Calculations on Ti3MoIr2 [Cmmm] (+1% biaxial strain in the (001) plane, other dimensions held) with PBEsol yield a lowest optical-branch frequency at the BZ center (negative for an imaginary mode) of 108.4 1/cm.
With MACE-MPA-0 (machine-learned potential), we obtain for In₅GaN₆ [P2/m] a volume of 12.4 Å³ per atom.
With r2SCAN, we obtain for CeIrSi₃ [I4mm] a modulus of rigidity (G) of 71.1 GPa, a tensile modulus of 180 GPa, a ν of 0.27, a ρ_calc of 7.84 g/cc, a hydrostatic bulk modulus of 129 GPa and a universal anisotropy of 0.02.
Calculations on WRhIr₂ [Amm2] with r2SCAN yield an unscreened Drude plasma energy of 4.47 eV, a smallest principal Drude plasma energy ħω_p of 4.23 eV, a solar absorptance of an opaque sample of 39 %, a luminous transmittance T_lum for a 10 nm thin film of 10 %, a bandwidth of hyperbolic dispersion of 0.00 eV and an avg. Im ε_inter for λ from 800 to 2500 nm of 39.
Calculations on Ca₂CuZn [Amm2] with r2SCAN yield a Cu 3d PDOS per atom integrated over occupied states of 9.9, a normalized first moment of the occupied Cu 3d projected density of states about EF of -3.03 eV, a Zn 3d PDOS per atom integrated over occupied states of 10 and a normalized first moment of the occupied Zn 3d projected density of states about EF of -7.42 eV.
Calculations on Sr2CdO2Br2 [C2/m] with LDA yield an enthalpy of formation of -2.36 eV per atom.
Calculations on NiMn₂Se₄ [C2/m] with r2SCAN + spin-orbit coupling yield a magnetic hardness parameter √(K/(μ₀M_s²)) of 1.16, a BH_max limit of 55 kJ/m³ and a net spin magnetization of 0.53 T.
With r2SCAN, we obtain for VIrPtZn [P4mm] a first-neighbor distance r(V–Ir) of 2.57 Å, a first-neighbor distance r(Ir–Zn) of 2.68 Å and a first-neighbor distance r(Pt–Zn) of 2.69 Å.
With r2SCAN+U, we obtain for W2O2(PO4)(P2O7) [P-1] a 11 component of the elastic stiffness tensor in Voigt notation of 222 GPa, a 12 component of the elastic stiffness tensor in Voigt notation of 17.2 GPa, a 13 component of the elastic stiffness tensor in Voigt notation of 27.5 GPa, a 22 component of the elastic stiffness tensor in Voigt notation of 31.5 GPa, a 23 component of the elastic stiffness tensor in Voigt notation of 46.4 GPa and a 33 component of the elastic stiffness tensor in Voigt notation of 175 GPa.
Calculations on PtAuGa₂ [P3̄m1] with PBEsol yield a density of states N(E) averaged over approximately EF ± 0.4 eV of 0.349 states/eV per atom.
With r2SCAN, we obtain for WFeB [Pnma] a B NQCC (absolute value) of 0.187 MHz and a max. NQR freq. (B) of 0.104 MHz.
With r2SCAN, we obtain for CaAg2Al [R-3m] a Re εr at 633 nm wavelength of -8.9 and a dielectric loss factor ε″ at 633 nm wavelength of 4.4.